Simulation summary

crystal & symmetry & method & result \\
\hline
Pt$_{3}$NiSi$_{4}$ & Pmc2$_{1}$, orthorhombic & DFT-PBE & volume of the conventional unit cell (16 atoms) 233.7 Å³ \\
C$_{6}$H$_{4}$BCl$_{3}$N$_{2}$S & C2/m, monoclinic & rVV10 & volume of the conventional unit cell (68 atoms) 938.4 Å³ \\
In3Al2PAs4 & R3m & PET-MAD-S 1.6 (machine-learned potential) & volume of the conventional unit cell (hexagonal axes) 768.6 Å³; number of atoms in the cell 30 \\
NbCo$_{3}$ & R$\bar{3}$m, rhombohedral & SevenNet-l3i5 (machine-learned potential) & volume of the conventional unit cell (hexagonal axes) 435.7 Å³; number of atoms in the cell 36 \\
BiSbSeTe$_{2}$ & C2/m, monoclinic & PET-MAD-S 1.6+D3(BJ) (machine-learned potential) & volume of the conventional unit cell 638.3 Å³; number of formula units Z 4 \\
YVO3 & P63/mmc & SevenNet-0 (machine-learned potential) & volume of the conventional unit cell 132.3 Å³; number of atoms in the cell 10 \\
GaBAsSb & P3m1, trigonal & PET-OMAD-S (machine-learned potential) & volume of the conventional unit cell (4 atoms) 78.33 Å³; volume per atom 19.58 Å³ \\
Co$_{3}$F$_{8}$ & P2, monoclinic & r²SCAN+U & volume of the conventional unit cell (11 atoms) 134.3 Å³ \\
CoNi$_{4}$Zn$_{5}$ & P4/mmm, tetragonal & DFT-r2SCAN & volume of the conventional unit cell 116.8 Å³; number of formula units Z 1; volume per atom 11.68 Å³ \\
Ti4CuAl5 & P-6m2 & EAM (force field) & volume of the conventional unit cell 169.3 Å³; number of formula units Z 1 \\
chalcopyrite AgFeSe$_{2}$ & - & DFT-r2SCAN & volume of the conventional unit cell 384.2 Å³; number of formula units Z 4 \\
SrAu$_{2}$O$_{4}$ & I4$_{1}$/a, tetragonal & r²SCAN0 & volume of the conventional unit cell (28 atoms) 385.8 Å³ \\